Computed values

Compound & Space group & Method & Result \\
\hline
Ca$_{2}$La$_{3}$Sn$_{3}$ & No. 193 & DFT (r2SCAN) & Ca-site V$_{zz}$ 0.19 ×10²¹ V/m²; asymmetry parameter η of the Ca EFG tensor 0.00; unsigned quadrupole coupling constant (QCC) of Ca 0.186 MHz; highest Ca NQR frequency 0.040 MHz; La-site V$_{zz}$ -7.61 ×10²¹ V/m²; asymmetry parameter η of the La EFG tensor 0.76 \\
Ba3SrPd8 & R3m & DFT (r2SCAN) & Sr-site V$_{zz}$ -0.20 ×10²¹ V/m²; asymmetry parameter η of the Sr EFG tensor 0.00; unsigned quadrupole coupling constant (QCC) of Sr 1.45 MHz; highest Sr NQR frequency 0.242 MHz \\